Calculated properties

V4ReRu in P4/mmm by r2SCAN meta-GGA => volume-normalized absorption cross section of a small nanosphere in water (400–700 nm) 7.5 μm²/μm³, volume-normalized absorption cross section of a small nanosphere in water (700–1350 nm) 3.8 μm²/μm³
magnesium orthosilicate in I-42d by r2SCAN meta-GGA => energy above the convex hull 59 meV atom⁻¹, E_coh 5.80 eV atom⁻¹, density ρ 3.02 g cm⁻³ [measured: Mg2SiO4 (forsterite, Pnma): density = 3.22 g/cm³ (specific gravity)]
Sc8AsP3Se4 in R-3m by SevenNet-0 (machine-learned potential) => Voigt–Reuss–Hill shear modulus 36.57 GPa, polycrystalline Young's modulus (Hill) 95.52 GPa, C11 127.7 GPa, C12 54.72 GPa, C13 61.43 GPa, C33 128.8 GPa
Cu2MnHfS4 in I-42m by r2SCAN meta-GGA => average Bader volume of Cu 13.9 Å3, average Bader volume of Mn 13.7 Å3, average Bader volume of Hf 15.0 Å3, average Bader volume of S 26.3 Å3
Ba2MgTe3O12 in R-3m by r2SCAN meta-GGA => elastic stiffness constant C11 198 GPa, elastic stiffness constant C12 37.9 GPa, elastic stiffness constant C13 33.2 GPa, elastic stiffness constant C33 161 GPa, elastic stiffness constant C44 27.9 GPa, elastic stiffness constant C14 -0.9 GPa
lanthanum disilicate in P1, As_Si center, site 1a at 0.46 0.87 0.05 by r2SCAN with HSE06 band edges => photoluminescence linewidth at 300 K for recombination of a valence-band hole with the defect in charge state -3 0.70 eV
gallium monoxide in F-43m by r2SCAN meta-GGA => electronic density of states near the Fermi level (within about 0.2 eV) 0.347 states/eV per atom, mean magnitude of the group velocity on the Fermi surface 6.394 10⁵ m/s, total energy with respect to the Immm structure 648.1 meV atom⁻¹
TiMnRuSb in F-43m by r2SCAN meta-GGA => ε_s 57
Hf5P2Te4 in R-3m by r2SCAN+rVV10 => hafnium 5d occupation number per atom 3.2, band center ε_5d − E_F of occupied Hf states -3.25 eV, phosphorus 3p occupation number per atom 3.7, band center ε_3p − E_F of occupied P states -4.62 eV, tellurium 5s occupation number per atom 1.7, band center ε_5s − E_F of occupied Te states -11.96 eV
silver gallium selenide in P-4m2 by r2SCAN+rVV10 shifted to the HSE06 gap => refractive index at 589 nm (E ⊥ c) 2.76, n_c(589 nm) 3.15 [measured: AgGaSe2 (I-42d): refractive index = 2.7 (single crystal, at 1060 nm, in the basal plane, 293 K); AgGaSe2 (chalcopyrite, I-42d): refractive index = 2.581 (single crystal, at 5300 nm, along c)]
LaYPd2In4 in Amm2 by r2SCAN meta-GGA => electronic density of states at the Fermi level N(E_F) 0.58 per eV per atom
HgP2 in Pna2_1, H_i center, in the growth that favours it most by r2SCAN with HSE06 band edges => ΔE_f(q = +1) with the Fermi energy at the VBM 0.40 eV, ΔE_f(q = 0) with the Fermi energy at the VBM 2.23 eV, ΔE_f(q = -1) with the Fermi energy at the VBM 2.91 eV
MgCuGa2 in Cmcm by r2SCAN meta-GGA => electric field gradient V_zz at Mg 1.15 ×10²¹ V/m², EFG asymmetry parameter η at the Mg site 0.95, magnitude of the Mg quadrupole coupling constant 5.53 MHz, highest NQR transition frequency for Mg 1.47 MHz, electric field gradient V_zz at Cu -1.09 ×10²¹ V/m², EFG asymmetry parameter η at the Cu site 0.21
Y3RhAgPdGa3 in P-6, +1.5% uniaxial strain along [11-20], other dimensions held by r2SCAN meta-GGA => mean nearest-neighbour distance 2.771 Å, shortest Pd nearest-neighbour distance 2.826 Å, longest Pd–neighbour distance in the first coordination sphere 2.917 Å
BaCu2O4 in I4_1/a by r2SCAN meta-GGA => shear modulus G 31.7 GPa, elastic modulus 87.2 GPa, Poisson's ratio 0.37, density ρ 5.87 g cm⁻³, inverse volume compressibility 110 GPa, universal anisotropy index A^U 2.1
Cs2Se2Br in C2/m by r2SCAN+rVV10 => cell volume per atom 41 Å3/atom